Calculated properties

an AlSiP3(001) slab (space group Pnma, No. 62) (film 9.1 angstroms in thickness) was studied in SOGGA, where its theoretical minimum direct band gap equals 0.449 eV.
The Mg_Cu defect in CuAuIn2S4 (space group Fmm2, No. 42) was studied in r2SCAN with HSE06 band edges, where its (+/0) level relative to the valence band maximum equals 1.73 eV and its (+/0) level's depth below the conduction band minimum equals 0.02 eV.
Within r2SCAN meta-GGA, the dilute O_C defect in Zr3Al3C5 (space group P63/mmc, No. 194) is found to have an enthalpy of solution at saturation of 1.19 eV and a ΔV of -1.3 Å³ per solute atom.
Hg2SeBrCl (space group C2/m) was studied in HSE06 hybrid DFT, where its theoretical bandgap energy equals 2.3 eV.
Within r2SCAN+rVV10, I-42d CdGeAs2(101) on Fm-3m SnF3(100) is found to have a work of separation (WoS) of 0.34 J m⁻², a shortest film–substrate distance of 2.44 Å and an interfacial dipole shift of -0.59 eV.
A-type cerium(III) oxide was studied in vdW-DF-cx, where its lattice parameter a equals 3.807 Å and its lattice constant c equals 5.946 Å. In the lab, it shows a = 3.88, c = 6.06 Å (D5_2 type, trigonal).
Within r2SCAN meta-GGA, Li4PuO4 (space group C2/m, No. 12) is found to have an enthalpy of formation of -2.4 eV atom⁻¹.
Within r2SCAN+rVV10 shifted to the HSE06 gap, Tl2CS3 (thallium(I) trithiocarbonate) (space group C2/c, No. 15) is found to have a theoretical onset–gap separation (E_onset − E_gap) of 0.28 eV, a photon energy hν at the 10 per micron onset of direct absorption of 2.51 eV, a direct absorption coefficient at 589 nm of 0.00 per μm and an ideal solar conversion efficiency of a 0.5 micron thick PV cell without phonon-assisted absorption of 12.1 %.